{"compound": "PrRu3B2", "space_group": "P6/mmm", "method": "PBE", "cell volume (6 atoms) [Å³]": 82.14}
{"compound": "Li4BaSb2", "space_group": "P63/mmc", "method": "r2SCAN", "volume of the conventional unit cell (14 atoms) [Å³]": 347.3}
{"compound": "La3Te4", "space_group": "I-43d", "method": "LDA", "cell volume V [Å³]": 844.2, "number of formula units Z": 4}
{"compound": "Fe3Co2Pt", "space_group": "P2/m", "method": "PBE", "cell volume V [Å³]": 74.94, "number of atoms in the cell": 6}
{"compound": "Cs2PbZn2S4", "space_group": "C2/m", "method": "PBEsol", "volume of the conventional unit cell (Z = 2) [Å³]": 481.7}
{"compound": "Ag2CdSiS4", "space_group": "Pmn21", "method": "r²SCAN+D4", "unit-cell volume [Å³]": 350.9, "number of formula units Z": 2}
{"compound": "LuOs2Al2B", "space_group": "P4/mmm", "method": "PBEsol", "remark": "doubtful", "volume of the unit cell (6 atoms) [Å³]": 92.74, "volume per atom [Å³]": 15.46}
{"compound": "NiPd2In", "space_group": "F-43m", "method": "PBEsol", "volume of the conventional unit cell [Å³]": 235.8, "number of formula units Z": 4}
{"compound": "CaCdAsH", "space_group": "P63mc", "method": "PBEsol", "cell volume [Å³]": 156.9, "number of formula units Z": 2}
{"compound": "Ca2FeRu3Si2P2", "space_group": "Iba2", "method": "PBEsol", "volume of the conventional unit cell (40 atoms) [Å³]": 624.3}
{"compound": "Zr3HfO8", "space_group": "Pmm2", "method": "MACE-MPA-0 (machine-learned potential)", "volume of the unit cell (12 atoms) [Å³]": 139.8}
{"compound": "CrW2CN2", "space_group": "Amm2", "method": "LDA", "unit-cell volume (12 atoms) [Å³]": 111.8}